DFT results

Q: What does DFT-r2SCAN give for trigonal calcium aluminum carbide (CaAl2C2) in P-3m1, trigonal?
A: The electron mass (in the ab plane) is 0.29 m_e and the electron mass (along c) is 1.7 m_e.